DFT results

According to MS1, AuLaSrS3 (Cmcm) has a theoretical band gap of 1.92 eV. According to r2SCAN, AlGa3Zn4Ca2 (P-4m2) has a plasma frequency of 5.99 eV, a rms Fermi velocity of 8.77 ×10⁵ m/s, a resistivity times mean free path of 12.4 ×10⁻¹⁶ Ω m², a lowest plasma frequency of 5.54 eV, a highest plasma frequency of 6.20 eV and a resistivity times mean free path along best axis of 11.5 ×10⁻¹⁶ Ω m². At the r2SCAN level, ordered Pt2Sn0.5Ge0.5 (C2/c) shows an electrons per atom (filled shells, Pt 5d) of 9.0, a band centre from the Fermi level (filled shells, Pt 5d) of -3.52 eV, an electrons per atom (filled shells, Sn 5s) of 1.4, a band centre from the Fermi level (filled shells, Sn 5s) of -8.22 eV, an electrons per atom (filled shells, Sn 5p) of 2.6 and a band centre from the Fermi level (filled shells, Sn 5p) of -4.16 eV. At the r2SCAN level, Lu3GeSe2 (Immm) shows a lowest optical phonon at the zone centre (negative if imaginary) of 74.10 cm⁻¹. At the r2SCAN+rVV10 with HSE06 band edges level, the P-3m1 CaMg2As2(0001)/Fm-3m Xe(111) interface shows a valence offset (film less substrate) of 4.93 eV and a conduction offset (film less substrate) of -0.201 eV. According to WC, SrLi2S2 (P-3m1) has a volume of 20.2 Å³ per atom. At the r2SCAN+rVV10 level, Nb4Pd3Se12 (C2/m) shows a formation energy of -0.77 eV per atom. According to HSE06, a gallium interstitial in ordered Ga0.75Al0.25N (Cm) (remark: further charges may be stable) has a transition level above valence band (+2/+1) of 2.39 eV, a transition level below conduction band (+2/+1) of 1.34 eV, a transition level above valence band (+1/0) of 3.69 eV and a transition level below conduction band (+1/0) of 0.04 eV.